Computed values

compound  space group  theory  result
AuCa2Sn  Fm-3m  r²SCAN  absorptive part of the interband relative permittivity at 0.5 eV 67; absorptive part of the interband relative permittivity at 0.75 eV 22; absorptive part of the interband relative permittivity at 1 eV 8.4; absorptive part of the interband relative permittivity at 1.25 eV 16; absorptive part of the interband relative permittivity at 1.5 eV 19; absorptive part of the interband relative permittivity at 2 eV 13
B2 ZrPd  Pm-3m  r²SCAN  absorptive part of the interband relative permittivity at 0.5 eV 42; absorptive part of the interband relative permittivity at 0.75 eV 35; absorptive part of the interband relative permittivity at 1 eV 20; absorptive part of the interband relative permittivity at 1.25 eV 16; absorptive part of the interband relative permittivity at 1.5 eV 16; absorptive part of the interband relative permittivity at 2 eV 7.0
Ba2CuSi  Amm2  r²SCAN  absorptive part of the interband relative permittivity at 0.5 eV 8.9; absorptive part of the interband relative permittivity at 0.75 eV 9.7; absorptive part of the interband relative permittivity at 1 eV 11; absorptive part of the interband relative permittivity at 1.25 eV 11; absorptive part of the interband relative permittivity at 1.5 eV 10; absorptive part of the interband relative permittivity at 2 eV 15
Al2Cu2Sc  I4/mmm  r²SCAN  absorptive part of the interband relative permittivity at 0.5 eV 32; absorptive part of the interband relative permittivity at 0.75 eV 39; absorptive part of the interband relative permittivity at 1 eV 28; absorptive part of the interband relative permittivity at 1.25 eV 20; absorptive part of the interband relative permittivity at 1.5 eV 12; absorptive part of the interband relative permittivity at 2 eV 17
CuSbV  P4/nmm  r²SCAN  absorptive part of the interband relative permittivity at 0.5 eV 30; absorptive part of the interband relative permittivity at 0.75 eV 26; absorptive part of the interband relative permittivity at 1 eV 23; absorptive part of the interband relative permittivity at 1.25 eV 16; absorptive part of the interband relative permittivity at 1.5 eV 18; absorptive part of the interband relative permittivity at 2 eV 18
NiPd6Ti2  Fmmm  r²SCAN  absorptive part of the interband relative permittivity at 3 eV 22; absorptive part of the interband relative permittivity at 5 eV 7.4
FePd6Sc  P4/mmm  r²SCAN  absorptive part of the interband relative permittivity at 3 eV 18; absorptive part of the interband relative permittivity at 5 eV 6.6
As3La4O4  Amm2  r²SCAN  absorptive part of the interband relative permittivity at 0.5 eV 0.07; absorptive part of the interband relative permittivity at 0.75 eV 0.27; absorptive part of the interband relative permittivity at 1 eV 0.42; absorptive part of the interband relative permittivity at 1.25 eV 6.2; absorptive part of the interband relative permittivity at 1.5 eV 3.9; absorptive part of the interband relative permittivity at 2 eV 4.1
GePZr3  Cmcm  r²SCAN  absorptive part of the interband relative permittivity at 0.5 eV 44; absorptive part of the interband relative permittivity at 0.75 eV 42; absorptive part of the interband relative permittivity at 1 eV 33; absorptive part of the interband relative permittivity at 1.25 eV 30; absorptive part of the interband relative permittivity at 1.5 eV 25; absorptive part of the interband relative permittivity at 2 eV 18
LuNiP  P6_3/mmc  r²SCAN  absorptive part of the interband relative permittivity at 0.5 eV 24; absorptive part of the interband relative permittivity at 0.75 eV 15; absorptive part of the interband relative permittivity at 1 eV 16; absorptive part of the interband relative permittivity at 1.25 eV 15; absorptive part of the interband relative permittivity at 1.5 eV 13; absorptive part of the interband relative permittivity at 2 eV 17
IrSe2Te  P1  r²SCAN  absorptive part of the interband relative permittivity at 0.5 eV 0.00; absorptive part of the interband relative permittivity at 0.75 eV 0.16; absorptive part of the interband relative permittivity at 1 eV 4.0; absorptive part of the interband relative permittivity at 1.25 eV 8.0; absorptive part of the interband relative permittivity at 1.5 eV 11; absorptive part of the interband relative permittivity at 2 eV 14
La5Cu4Zn  P4/mmm  r²SCAN  absorptive part of the interband relative permittivity at 3 eV 8.4; absorptive part of the interband relative permittivity at 5 eV 7.4
AlCu2GaLa  I-4m2  r²SCAN  absorptive part of the interband relative permittivity at 3 eV 9.5; absorptive part of the interband relative permittivity at 5 eV 7.7
Ruddlesden-Popper BaGd2Mn2O7  P4_2/mnm  r2SCAN+U  absorptive part of the interband relative permittivity at 3 eV 1.1; absorptive part of the interband relative permittivity at 5 eV 2.1
Ba2BiZnO6  Fm-3m  r²SCAN  absorptive part of the interband relative permittivity at 0.5 eV 9.6; absorptive part of the interband relative permittivity at 0.75 eV 4.6; absorptive part of the interband relative permittivity at 1 eV 3.6; absorptive part of the interband relative permittivity at 1.25 eV 4.7; absorptive part of the interband relative permittivity at 1.5 eV 3.3; absorptive part of the interband relative permittivity at 2 eV 1.5
Sb2SnZn  P-4m2  r2SCAN+rVV10  absorptive part of the interband relative permittivity at 0.5 eV 2.7; absorptive part of the interband relative permittivity at 0.75 eV 3.3; absorptive part of the interband relative permittivity at 1 eV 4.7; absorptive part of the interband relative permittivity at 1.25 eV 7.5; absorptive part of the interband relative permittivity at 1.5 eV 13; absorptive part of the interband relative permittivity at 2 eV 10
SrY2In3  P4/mmm  r²SCAN  absorptive part of the interband relative permittivity at 0.5 eV 39; absorptive part of the interband relative permittivity at 0.75 eV 44; absorptive part of the interband relative permittivity at 1 eV 32; absorptive part of the interband relative permittivity at 1.25 eV 31; absorptive part of the interband relative permittivity at 1.5 eV 24; absorptive part of the interband relative permittivity at 2 eV 20
Au4Zn4Zr3  Immm  r²SCAN  absorptive part of the interband relative permittivity at 3 eV 11; absorptive part of the interband relative permittivity at 5 eV 9.2
ZnGaAl2  P4/mmm  r²SCAN  absorptive part of the interband relative permittivity at 3 eV 7.0; absorptive part of the interband relative permittivity at 5 eV 1.1
AlCo2Sc  Pmma  r²SCAN  absorptive part of the interband relative permittivity at 3 eV 15; absorptive part of the interband relative permittivity at 5 eV 7.1
La2NNiPd  P4/mmm  r²SCAN  absorptive part of the interband relative permittivity at 3 eV 8.9; absorptive part of the interband relative permittivity at 5 eV 6.6
Sr2RhAg  P21/m  r²SCAN  absorptive part of the interband relative permittivity at 3 eV 9.7; absorptive part of the interband relative permittivity at 5 eV 2.3
La4Sb2PTe  P2/m  r2SCAN+rVV10  absorptive part of the interband relative permittivity at 3 eV 9.7; absorptive part of the interband relative permittivity at 5 eV 8.1
Sr2CuGa  P21/m  r²SCAN  absorptive part of the interband relative permittivity at 0.5 eV 61; absorptive part of the interband relative permittivity at 0.75 eV 46; absorptive part of the interband relative permittivity at 1 eV 23; absorptive part of the interband relative permittivity at 1.25 eV 16; absorptive part of the interband relative permittivity at 1.5 eV 13; absorptive part of the interband relative permittivity at 2 eV 10